[derived from AMSET without the carriers' screening of phonons (r²SCAN's bands fitted to HSE06's, with spin-orbit coupling), and from the phonons' Boltzmann equation (r²SCAN)] orthorhombic lanthanum indate: peak figure of merit with electrons at 900 K for the lattice scaled from 300 K = 0.1247
[derived from AMSET without the carriers' screening of phonons (r²SCAN's bands fitted to HSE06's, with spin-orbit coupling), and from the phonons' Boltzmann equation (r²SCAN+rVV10)] monoclinic MgSe₃Zn₂ in Cc, #9: peak figure of merit with electrons at 900 K for the lattice scaled from 300 K = 0.125